## barium lanthanum manganese fluoride BaLaMnF7 [#33]
r2SCAN+U results
conventional cell volume (Z = 4): 580.4 Å³

## calcium cobalt nickel phosphide CaCoNiP2 [#119]
CHGNet 0.3.0 (machine-learned potential) results
cell volume V (10 atoms): 141.3 Å³

## fcc aluminum
PET-OMat-S (machine-learned potential) results
conventional cell volume: 65.70 Å³
number of atoms in the cell: 4
volume per atom: 16.42 Å³

## Ga4N3P [#187]
rev-vdW-DF2 results
volume of the unit cell (8 atoms): 142.4 Å³
volume per atom: 17.80 Å³

## Al4CaPd2Si2Sr [#5]
hybrid DFT (HSE06) results
unit cell volume: 381.5 Å³
number of formula units Z: 2
volume per atom: 19.08 Å³

## SrCu2N2 [P2/m]
SevenNet-0 (machine-learned potential) results
volume of the conventional unit cell (Z = 1): 71.28 Å³
volume per atom: 14.26 Å³

## AgBiOSe [#129]
DFT (r2SCAN) results
unit cell volume (Z = 2): 152.6 Å³
volume per atom: 19.07 Å³

## ordered Mg0.5Zn0.5Zr [#123]
hybrid DFT (HSE06) results
unit cell volume (4 atoms): 80.14 Å³
volume per atom: 20.03 Å³